Calculated properties

r2SCAN+U+rVV10 run on fresnoite-type (NH₄)₂V₃O₈ finished: N–H nearest-neighbor distance = 1.02 Å, V–O nearest-neighbor distance = 1.60 Å
r2SCAN run on LaAl₇ (space group No. 225) finished: distance between nearest aluminum atoms = 3.01 Å, La–Al nearest-neighbor distance = 3.01 Å
r2SCAN run on Na4IrO5 (space group P-1) finished: Ir–O nearest-neighbor distance = 1.89 Å, Na–O nearest-neighbor distance = 2.26 Å
r2SCAN run on ScHfZrRh (space group No. 99) finished: Hf–Rh nearest-neighbor distance = 2.80 Å, Sc–Rh nearest-neighbor distance = 2.80 Å, Hf–Zr nearest-neighbor distance = 3.10 Å
r2SCAN run on MgVRh (space group No. 139) finished: V–Rh nearest-neighbor distance = 2.53 Å, Mg–Rh nearest-neighbor distance = 2.76 Å
r2SCAN run on Ho₂(C₂O₄)(HPO₃)₂·4H₂O (space group No. 2) finished: H–O nearest-neighbor distance = 0.97 Å, C–O nearest-neighbor distance = 1.25 Å, H–P nearest-neighbor distance = 1.39 Å, P–O nearest-neighbor distance = 1.52 Å, Ho–O nearest-neighbor distance = 2.27 Å
r2SCAN+rVV10 run on K₂Cu₂Br₅ (space group No. 46) finished: Cu–Br nearest-neighbor distance = 2.40 Å, K–Br nearest-neighbor distance = 3.16 Å
r2SCAN+U run on Li2CoSi2O6 (space group Fdd2) finished: Si–O nearest-neighbor distance = 1.60 Å, Li–O nearest-neighbor distance = 1.89 Å, Co–O nearest-neighbor distance = 1.95 Å
r2SCAN+U run on NiSn₃F₉ (space group No. 9) finished: Ni–F nearest-neighbor distance = 1.98 Å, Sn–F nearest-neighbor distance = 2.03 Å
r2SCAN run on W4B3 (space group C2/m) finished: distance between nearest boron atoms = 1.83 Å, W–B nearest-neighbor distance = 2.14 Å
r2SCAN+rVV10 run on La₂AuTe (space group No. 63) finished: distance between nearest gold atoms = 3.15 Å, La–Au nearest-neighbor distance = 3.21 Å, La–Te nearest-neighbor distance = 3.22 Å
r2SCAN run on KCO₂N₆ (space group No. 2) finished: O–N nearest-neighbor distance = 1.24 Å, distance between nearest nitrogen atoms = 1.29 Å, C–N nearest-neighbor distance = 1.32 Å, K–O nearest-neighbor distance = 2.77 Å
r2SCAN run on Sc₂GaF₉ (space group No. 164) finished: Ga–F nearest-neighbor distance = 1.89 Å, Sc–F nearest-neighbor distance = 2.01 Å
r2SCAN run on Zr₂Rh₄Zn₃ (space group No. 12) finished: distance between nearest zinc atoms = 2.62 Å, Rh–Zn nearest-neighbor distance = 2.64 Å, Zr–Rh nearest-neighbor distance = 2.69 Å
r2SCAN run on TaMo₅ (space group No. 65) finished: distance between nearest molybdenum atoms = 2.72 Å, Ta–Mo nearest-neighbor distance = 2.76 Å
r2SCAN run on CaNi₆P₄ (space group No. 187) finished: Ni–P nearest-neighbor distance = 2.24 Å, Ca–P nearest-neighbor distance = 2.79 Å
r2SCAN run on Ti₅Pd₄In (space group No. 47) finished: distance between nearest titanium atoms = 2.76 Å, Ti–Pd nearest-neighbor distance = 2.77 Å, distance between nearest indium atoms = 2.88 Å
r2SCAN run on LaHfZn₁₇ (space group No. 160) finished: distance between nearest zinc atoms = 2.52 Å, Hf–Zn nearest-neighbor distance = 2.92 Å, La–Zn nearest-neighbor distance = 3.14 Å
r2SCAN run on NaCu₆Se₄ (space group No. 166) finished: Cu–Se nearest-neighbor distance = 2.38 Å, Na–Se nearest-neighbor distance = 3.00 Å
r2SCAN run on BeP (space group No. 12) finished: Be–P nearest-neighbor distance = 2.17 Å
r2SCAN+rVV10 run on C₄H₄O₄Pb (space group No. 14) finished: H–C nearest-neighbor distance = 1.09 Å, C–O nearest-neighbor distance = 1.25 Å, Pb–O nearest-neighbor distance = 2.58 Å
r2SCAN run on monoclinic RbH2PO4 (space group P21/m) finished: H–O nearest-neighbor distance = 1.00 Å, P–O nearest-neighbor distance = 1.50 Å, Rb–O nearest-neighbor distance = 2.96 Å
r2SCAN run on K₂ZnGeF₆ (space group No. 148) finished: Zn–F nearest-neighbor distance = 2.03 Å, Ge–F nearest-neighbor distance = 2.21 Å, K–F nearest-neighbor distance = 2.73 Å
r2SCAN run on RbGdMo2O8 (space group P-3m1) finished: Mo–O nearest-neighbor distance = 1.72 Å, Gd–O nearest-neighbor distance = 2.28 Å, Rb–O nearest-neighbor distance = 3.03 Å
r2SCAN run on Co₈Pd (space group No. 139) finished: distance between nearest cobalt atoms = 2.43 Å, Co–Pd nearest-neighbor distance = 2.56 Å
r2SCAN+rVV10 run on CuPtTe₄ (space group No. 10) finished: Cu–Te nearest-neighbor distance = 2.59 Å, Pt–Te nearest-neighbor distance = 2.67 Å
r2SCAN+rVV10 run on Cd₄SeS₃ (space group No. 160) finished: Cd–S nearest-neighbor distance = 2.53 Å, Cd–Se nearest-neighbor distance = 2.61 Å
r2SCAN+rVV10 run on Ag3TcBr6Cl2 (space group C2/m) finished: Ag–Cl nearest-neighbor distance = 2.49 Å, Tc–Br nearest-neighbor distance = 2.50 Å
r2SCAN+rVV10 run on TlIn₂Sn₂Cl₇ (space group No. 12) finished: Sn–Cl nearest-neighbor distance = 2.61 Å, In–Cl nearest-neighbor distance = 2.78 Å, Tl–Cl nearest-neighbor distance = 3.26 Å
r2SCAN+rVV10 run on SrEuAuBi (space group No. 216) finished: Eu–Bi nearest-neighbor distance = 3.39 Å, Sr–Au nearest-neighbor distance = 3.39 Å
r2SCAN+rVV10 run on Sr2ScP2 (space group Ibam) finished: Sc–P nearest-neighbor distance = 2.62 Å, Sr–P nearest-neighbor distance = 3.02 Å
r2SCAN run on Ag₄Au₅Bi (space group No. 123) finished: Ag–Au nearest-neighbor distance = 2.85 Å, Au–Bi nearest-neighbor distance = 3.14 Å